Calculated properties

At the r²SCAN+rVV10 with HSE06 band edges level, tetragonal SrHCl(001)/sulvanite-type Cu3VSe4(100) shows a VBM of SrHCl relative to Cu3VSe4 of -1.83 eV and a CBM of SrHCl relative to Cu3VSe4 of 1.52 eV.